DFT results

C24H35I2NO5 (P1); r2SCAN+rVV10; electric field gradient (EFG) Vzz at nitrogen nuclei: 0.66 ×10²¹ V/m²; (Vxx − Vyy)/Vzz at the N site: 0.17; modulus of the nitrogen nuclear quadrupole coupling e²Qq/h: 0.328 MHz; highest NQR transition frequency for N: 0.260 MHz
Ni5Pd3 (P4/mmm, no. 123); r2SCAN; interband imaginary permittivity ε″ at 0.5 eV: 107; interband imaginary permittivity ε″ at 0.75 eV: 54; interband imaginary permittivity ε″ at 1 eV: 42; interband imaginary permittivity ε″ at 1.25 eV: 36; interband imaginary permittivity ε″ at 1.5 eV: 27; interband imaginary permittivity ε″ at 2 eV: 18
hexagonal Laves phase YOs2; revTPSS; Os spin magnetic moment ms: 0.00 Bohr magnetons
AuAlBr3Cl (P1); r2SCAN+rVV10; density of states effective mass for electrons: 0.52 m_0; effective density of states at the conduction band edge at 300 K: 9.3e+18 cm^-3; E_CB2 − E_CB1: 1.80 eV; hole eff. mass: 1.0 m_0; mdh*: 2.4 m_0; effective density of states in the valence band at 300 K: 9.3e+19 cm^-3
Co4B6O13 (I-43m, no. 217); r2SCAN+U (remark: without LO-TO splitting); highest-frequency Γ mode without LO–TO splitting: 1082 cm⁻¹
Li8ThSe6 (R-3); r2SCAN; electric field gradient (EFG) Vzz at thorium nuclei: -2.00 ×10²¹ V/m²; (Vxx − Vyy)/Vzz at the Th site: 0.00; modulus of the thorium nuclear quadrupole coupling e²Qq/h: 150 MHz; highest NQR transition frequency for Th: 45.0 MHz; electric field gradient (EFG) Vzz at selenium nuclei: -2.62 ×10²¹ V/m²; (Vxx − Vyy)/Vzz at the Se site: 0.38
Cs2ReI4Br2 (C2/m, no. 12); r2SCAN+rVV10; average volume per atom: 39.0 Å³ per atom
Li3Pu3VS8 (R-3m, no. 166); r2SCAN; magnetization: 0.58 T; electron spin polarisation at εF: 100 %
CuPtRhS4 (Imma), at 600 K; r2SCAN; lattice thermal conductivity along the a axis within a single 100 nm grain: 4.3 W/(m K); κL ∥ b (within one 100 nm grain): 5.3 W/(m K); c-axis lattice thermal conductivity of a single 100 nm grain: 4.1 W/(m K)
GdMg2MnH8 (P-3m1, no. 164); r2SCAN; electric field gradient (EFG) Vzz at gadolinium nuclei: -32.3 ×10²¹ V/m²; (Vxx − Vyy)/Vzz at the Gd site: 0.00; modulus of the gadolinium nuclear quadrupole coupling e²Qq/h: 991 MHz; highest NQR transition frequency for Gd: 496 MHz; electric field gradient (EFG) Vzz at magnesium nuclei: 0.52 ×10²¹ V/m²; (Vxx − Vyy)/Vzz at the Mg site: 0.00
In3Al2AsSb4 (R3m, no. 160); PBEsol; lowest optical phonon frequency at Γ (imaginary shown as negative): 26.80 cm⁻¹
SrMgO4 (C2, no. 5); r2SCAN+D3(BJ)-ATM; lowest optical phonon frequency at Γ (imaginary shown as negative): 151.8 cm⁻¹; mean electronic dielectric constant ε∞: 3.136; polarization-averaged long-wavelength refractive index: 1.771
stannite Cu2CdSnTe4, neutral Cd-site vacancy, Cd-rich; r2SCAN+rVV10; formation energy before geometry optimization: 1.72 eV; change in total magnetic moment: 0.0 Bohr magnetons
half-Heusler LiAlGe; r2SCAN; bulk-to-shear modulus ratio: 1.06; longitudinal sound velocity: 6.50 km/s; shear sound velocity: 4.20 km/s; Debye velocity: 4.61 km/s; θ_Debye: 526 K; theoretical minimum κL: 1.2 W/(m K)
Ca10(PO4)6Se (P-3, no. 147), p-type transport; HSE06 with spin–orbit coupling (remark: The holes are so heavy that they may hop rather than move in bands, which the calculation assumes); Seebeck coefficient S at T = 300 K and doping concentration 1e+18 cm⁻³: 688 μV K⁻¹; Seebeck coefficient S at T = 300 K and doping concentration 1e+19 cm⁻³: 489 μV K⁻¹; Seebeck coefficient S at T = 300 K and doping concentration 1e+20 cm⁻³: 289 μV K⁻¹; Seebeck coefficient S at T = 300 K and doping concentration 1e+21 cm⁻³: 73 μV K⁻¹
Y3Ni4Be2B6 (Pmmm, no. 47); r2SCAN; magnetic moment: 0.00 μB per atom
SrHfSb2 (R-3m, no. 166), 121Sb Mössbauer effect; r2SCAN+rVV10; Sb IS vs. InSb: 1.30 mm/s; Sb quadrupole coupling constant: 1.37 mm/s; electric field gradient (EFG) Vzz at antimony nuclei: -3.13 ×10²¹ V/m²; (Vxx − Vyy)/Vzz at the Sb site: 0.00
FeMo2O8(O2) (P-1, no. 2); r2SCAN+rVV10 (remark: may be too low, without LO-TO splitting); maximum phonon wavenumber: 1598 cm⁻¹
TeO3 (P6_322, no. 182); r2SCAN (remark: signs depend on the cell's orientation); piezoelectric stress constant (e14): 1.16 C/m2
InGeSbO6 (P4_2nm, no. 102); r2SCAN shifted to the HSE06 gap; ordinary refractive index at 589 nm: 1.97; refractive index n in the crystallographic c direction at λ = 589 nm: 2.04
HfTi3O8 (P-1, no. 2), electron carriers; HSE06 with spin–orbit coupling (remark: The electrons are so heavy that they may hop rather than move in bands, which the calculation assumes); maximum power factor per unit relaxation time (PF/τ) at 300 K: 10 ×10¹⁰ W/(m K² s); maximum power factor per unit relaxation time (PF/τ) at 600 K: 16 ×10¹⁰ W/(m K² s); maximum power factor per unit relaxation time (PF/τ) at 900 K: 17 ×10¹⁰ W/(m K² s)
Mg0.631Sn0.369O (Fm-3m), random alloy; r2SCAN (remark: The cell didn't keep the structure that is given, since its atoms moved up to 1.9 Å from their sites and it was strained by 4%, so its values are those of a distorted form); average volume per atom: 13.2 Å³ per atom
SiTe2, neutral Si vacancy in a sheet, 24-atom cell; HSE06; VBM depth below vacuum: 5.46 eV
Ti2PtP2 (P6_3/mmc, no. 194); r2SCAN (remark: metallic, and in good metals electrons carry most of the heat); bulk-to-shear modulus ratio: 4.31; longitudinal sound velocity: 5.31 km/s; shear sound velocity: 2.23 km/s; Debye velocity: 2.53 km/s; θ_Debye: 300 K; theoretical minimum κL: 0.87 W/(m K)
C13H11BrO2 (P2_1, no. 4); r2SCAN with spin–orbit coupling; valence-band spin splitting: 2 meV; spin-splitting energy ΔE (CB): 0.00 meV
Rb2ZrBr2Cl4 (I4/mmm, no. 139); r2SCAN+rVV10; shortest Zr–Cl bond length: 2.46 Å; shortest Zr–Br bond length: 2.63 Å; shortest Rb–Br bond length: 3.61 Å
TiO2 (I41/amd), Hf migration by the vacancy mechanism, anatase, on Ti's site, paired with a vacancy of Ti, charge -4; HSE06 (remark: The r2SCAN search in 216 sites also met a path whose top is at only about 2.3 eV); migration barrier within the (1 0 -1) plane: 2.80 eV; highest saddle-point energy for solute jumps: 2.80 eV
CdIn4As4S (R3m, no. 160); r2SCAN with spin–orbit coupling (remark: The undoped crystal's own electrons and holes change the coefficient by 10 μV/K or more up to 10¹⁸ per cm³ at 300 K, up to 10¹⁹ at 600 K and up to 10²⁰ at 900 K, and the second set's often at heavier doping and lower temperature too. Those values, of which some even have their sign reversed, hang on the gap, and on giving electrons and holes the same relaxation time. r2SCAN usually makes a gap too narrow. HSE06 gives these bands a gap of 0.39 eV); intrinsic Seebeck coefficient at 300 K with DOS scattering: -143 μV K⁻¹; intrinsic Seebeck coefficient at 600 K with DOS scattering: -84 μV K⁻¹; intrinsic Seebeck coefficient at 900 K with DOS scattering: -66 μV K⁻¹
Mo3CrC4(100) surface (Imm2, no. 44), 4.3 Å film; r2SCAN; calculated Eg: 0.00 eV
V4SiC2 (Cmcm, no. 63); r2SCAN; calculated Eg: 0.00 eV
LaFe2Al (Pmma); r2SCAN; D_calc: 6.02 g/cm3
Fr4HfPo4 (I-42m, no. 121); r2SCAN+rVV10; energy above the hull (EAH): 0.0 meV per atom; D_calc: 6.41 g/cm3; energy of formation including the spin-orbit interaction: -0.913 eV per atom